DFT results

r2SCAN with HSE06 band edges predicts that Se vacancy in CuBSe2 (space group Pna21) (site 4a at 0.11 0.14 0.61) (remark: further charges may be stable) has a zero-phonon transition energy for electron capture by the q = 0 defect of 1.36 eV, a structural relaxation energy after a defect of charge 0 captures an electron of 0.18 eV, a mean phonon energy Eph for capture of an electron by the 0 charge state of 43 meV, a lower limit of the Huang-Rhys parameter for electron capture at q = 0 of 4.2, a classical barrier for nonradiative electron capture in the 0 charge state of 1.95 eV and a peak emission energy Eem for electron capture at charge 0 (if radiative) of 1.18 eV.
r2SCAN+rVV10 with HSE06 band edges gives a P-for-S substitution (P_S) in RbNaS (rubidium sodium sulfide) (space group P4/nmm) a zero-phonon line for hole capture in charge state -1 of 2.03 eV, a Franck–Condon relaxation energy on hole trapping by the -1 charge state of 0.57 eV, an average vibrational quantum for hole capture by a center of charge -1 of 23 meV, a lower bound on the HR factor for hole capture at charge -1 of 25.1 and a peak emission energy Eem for hole capture at charge -1 (if radiative) of 1.46 eV.
r2SCAN+rVV10 with HSE06 band edges gives a Nb-for-Th substitution (Nb_Th) in ThNBr (space group P4/nmm) a zero-phonon line for hole capture in charge state 0 of 1.83 eV, a Franck–Condon relaxation energy on hole trapping by the 0 charge state of 0.44 eV, an average vibrational quantum for hole capture by a center of charge 0 of 64 meV, a lower bound on the HR factor for hole capture at charge 0 of 6.9, a classical activation energy for non-radiative capture of a hole by the defect with charge 0 of 1.10 eV and a peak emission energy Eem for hole capture at charge 0 (if radiative) of 1.39 eV.
r2SCAN with HSE06 band edges gives Si vacancy in Ca4SiN4 (space group P21/c) a zero-phonon line for hole capture in charge state +1 of 1.28 eV, a Franck–Condon relaxation energy on hole trapping by the +1 charge state of 0.55 eV, an average vibrational quantum for hole capture by a center of charge +1 of 52 meV and a peak emission energy Eem for hole capture at charge +1 (if radiative) of 0.73 eV.
r2SCAN with HSE06 band edges predicts that a F-for-O substitution (F_O) in Sr₂NdTaO₆ (strontium neodymium tantalum oxide) (space group P2₁/c) (4e Wyckoff site, (x, y, z) = (0.18, 0.04, 0.27)) (remark: further charges may be stable) has a zero-phonon line for hole capture in charge state 0 of 4.84 eV, a Franck–Condon relaxation energy on hole trapping by the 0 charge state of 1.02 eV, an average vibrational quantum for hole capture by a center of charge 0 of 76 meV, a lower bound on the HR factor for hole capture at charge 0 of 13.5, a classical activation energy for non-radiative capture of a hole by the defect with charge 0 of 3.58 eV and a peak emission energy Eem for hole capture at charge 0 (if radiative) of 3.82 eV.
r2SCAN with HSE06 band edges gives Mg on Y's site in orthorhombic Y2TiO5 (space group Pnma) (site 4c at 0.12 0.25 0.22) a zero-phonon transition energy for electron capture by the q = 0 defect of 3.94 eV, a structural relaxation energy after a defect of charge 0 captures an electron of 1.07 eV, a mean phonon energy Eph for capture of an electron by the 0 charge state of 66 meV, a lower limit of the Huang-Rhys parameter for electron capture at q = 0 of 16.3, a classical barrier for nonradiative electron capture in the 0 charge state of 1.91 eV and a peak emission energy Eem for electron capture at charge 0 (if radiative) of 2.87 eV.
r2SCAN with HSE06 band edges gives Bi vacancy in Sr2Bi2O7 (space group Imma) (site 4d at 0.25 0.25 0.75) (remark: further charges may be stable) a zero-phonon line for hole capture in charge state +2 of 1.49 eV, a Franck–Condon relaxation energy on hole trapping by the +2 charge state of 0.77 eV, a peak emission energy Eem for hole capture at charge +2 (if radiative) of 0.72 eV and an emission bandwidth at 300 K for hole capture by a center of charge +2 of 0.53 eV.
r2SCAN with HSE06 band edges predicts that a N-for-O substitution (N_O) in InGeO₃ (space group P3̄1m) (remark: further charges may be stable) has a zero-phonon line for hole capture in charge state -1 of 1.74 eV.